Calculated properties

compound & symmetry & theory & remark & net magnetic moment [μB per formula unit] \\
\hline
Bi$_{2}$CoMnO$_{6}$ (bismuth cobalt manganese oxide) & C2/c, #15 & r2SCAN+U & - & 6.0 \\
MoB$_{4}$ (molybdenum boride) & R-3m, #166 & r2SCAN+rVV10 & - & 0.00 \\
Y3ErNi4Sb4 & P-43m & SCAN & another spin order may be lower & 3.00 \\
Ag$_{16}$In$_{16}$PSe$_{15}$S$_{15}$At & P1, #1 & HSEsol & - & 0.00 \\
IrSi$_{2}$As$_{3}$ & P2$_{1}$/m, #11 & DFT (r2SCAN) & - & 0.00 \\
CaGaTiN$_{3}$ (calcium gallium titanium nitride) & Cc, #9 & hybrid DFT (HSE06) & - & 0.00 \\
Mg$_{3}$In$_{2}$Te$_{4}$ (magnesium indium telluride) & P-3m1, #164 & r2SCAN+rVV10 & - & 0.00 \\
Ra$_{2}$BaWO$_{6}$ (radium barium tungsten oxide) & C2/m, #12 & DFT (r2SCAN) & - & 0.00 \\
LiAg$_{3}$In$_{4}$Te$_{8}$ (lithium silver indium telluride) & P-4, #81 & DFT (r2SCAN) & - & 0.00 \\
MnNb$_{2}$O$_{7}$ (manganese niobium oxide) & Cm, #8 & PBE+U & another spin order may be lower & 0.89 \\
VMn$_{2}$GaO$_{6}$ (vanadium manganese gallium oxide) & R3, #146 & DFT (r2SCAN) & another spin order may be lower & 10.0 \\
Zr-Fe-Ga compound ZrFe$_{2}$Ga & Fm-3m, #225 & MS2 & - & 0.78 \\
Li$_{4}$OsO$_{5}$ (lithium osmium oxide) & C2/c, #15 & DFT (r2SCAN) & - & 0.00 \\
Mn-Co-Rh-Sn compound MnCoRhSn & Pmmm, #47 & optB88-vdW & another spin order may be lower & 4.81 \\
Ba-Fe-Co compound BaFe$_{2}$Co & Cmcm, #63 & DFT (r2SCAN) & the magnetic order is undecided & 7.14 \\
Sr$_{3}$Ca$_{5}$Mn$_{5}$Ti$_{3}$O$_{24}$ & P1, #1 & r2SCAN+U & - & 3.00 \\